At the r²SCAN+U level, BaLaSmCuO5 (Cmmm) (remark: without scattering by spins) shows a lattice thermal conductivity along the a axis at 300 K from the Boltzmann transport equation with r2SCAN+U of 2.96 W/(m·K), a lattice contribution to the thermal conductivity along b at 300 K (Peierls–Boltzmann equation, r2SCAN with a Hubbard U correction) of 2.74 W/(m·K), a lattice thermal conductivity along the c axis at 300 K (BTE, r2SCAN+U) of 3.47 W/(m·K), a phonon thermal conductivity κph in the direction where it is highest, from the Boltzmann equation with r2SCAN+U at 300 K of 3.47 W/(m·K) and a r2SCAN+U BTE mean phonon thermal conductivity at 300 K neglecting phonon-isotope scattering of 3.07 W/(m·K).

At the r²SCAN+U level, double perovskite Ba2ScSbO6 shows a lattice thermal conductivity along the a axis at 300 K from the Boltzmann transport equation with r2SCAN+U of 8.98 W/(m·K), a lattice contribution to the thermal conductivity along b at 300 K (Peierls–Boltzmann equation, r2SCAN with a Hubbard U correction) of 8.98 W/(m·K), a lattice thermal conductivity along the c axis at 300 K (BTE, r2SCAN+U) of 8.98 W/(m·K), a phonon thermal conductivity κph in the direction where it is highest, from the Boltzmann equation with r2SCAN+U at 300 K of 8.98 W/(m·K), a r2SCAN+U BTE phonon MFP at 50% thermal conductivity accumulation at 300 K of 62.9 nm and a r2SCAN+U BTE mean phonon thermal conductivity at 300 K neglecting phonon-isotope scattering of 9.03 W/(m·K).